First-principles data

According to revTPSS, beta-ThSi2 has a conventional cell volume of 59.91 Å³, a number of atoms in the cell of 3 and a volume per atom of 19.97 Å³.

At the r²SCAN level, cubic perovskite LaTiO3 shows a unit cell volume (Z = 1) of 60.94 Å³ and a volume per atom of 12.19 Å³.

According to HSE06, Au6Cu (P4/mmm) has a volume of the unit cell of 127.8 Å³, a number of formula units Z of 1 and a volume per atom of 18.26 Å³.

According to r2SCANh, SrLa7Ti8Sb8O48 (C2) has a unit cell volume of 1954 Å³, a number of formula units Z of 2 and a volume per atom of 13.57 Å³.